MgTi2Ir3 (space group P4/mmm) by r²SCAN → absorption of a small sphere in water (400 to 700 nm) 10 μm²/μm³, absorption of a small sphere in water (700 to 1350 nm) 4.2 μm²/μm³
ScTaGe (space group P4/nmm) by r²SCAN → absorption of a small sphere in water (400 to 700 nm) 13 μm²/μm³, absorption of a small sphere in water (700 to 1350 nm) 4.9 μm²/μm³